First-principles data

Within r2SCAN meta-GGA, high-temperature clinoenstatite (MgSiO3) is found to have a unit cell volume of 428.8 Å³ and a number of formula units Z of 8.